We ran r²SCAN on Ag2 Al2 Ba1 [P4/nmm, No. 129] and found that its cell volume V is 237.6 Å³ and its number of atoms in the cell is 10.
We ran r²SCAN on Th4Si3Te2 [R-3m] and found that its cell volume (hexagonal axes) is 742.5 Å³, its number of formula units Z is 3 and its volume per atom is 27.50 Å³.
We ran WC on Ag2 S1 Se3 Si1 Zn1 [Cm, No. 8] and found that its unit-cell volume is 362.7 Å³, its number of formula units Z is 2 and its volume per atom is 22.67 Å³.
We ran revPBE on Fe3Al2Si4 [Cmcm] and found that its unit cell volume is 456.1 Å³ and its number of atoms in the cell is 36.
When Al4 Zn1 [R3̄m, No. 166] is calculated with PET-OMat-S (machine-learned potential), the unit cell volume (hexagonal axes, 15 atoms) is 243.3 Å³.
When Cl1 O8 Pb2 Se2 V1 [P2₁, No. 4] is calculated with PBE+D3 (remark: D3 may have made this false), the unit cell volume is 448.0 Å³ and the number of formula units Z is 2.
We ran HSE on Y3BiO6 [R-3] and found that its unit cell volume (hexagonal axes, 60 atoms) is 927.0 Å³.
We ran r²SCAN on Al1 Ni1 Yb1 [P6̄2m, No. 189] and found that its cell volume V is 157.5 Å³ and its number of atoms in the cell is 9.
We ran r2SCAN+rVV10 on As2 Cu5 Ga1 Mn2 [I4/mmm, No. 139] and found that its cell volume (Z = 2) is 271.0 Å³ and its volume per atom is 13.55 Å³.
We ran r2SCAN+U on spinel Fe₂GeO₄ and found that its unit cell volume is 600.3 Å³ and its number of formula units Z is 8.
When Al1 Os3 [Fm3̄m, No. 225] is calculated with MACE-MPA-0 (machine-learned potential), the conventional cell volume is 223.8 Å³ and the number of atoms in the cell is 16.
When Bi5 O12 Sb1 W1 [P1, No. 1] is calculated with GGA-PBEsol, the volume of the unit cell (Z = 1) is 285.8 Å³.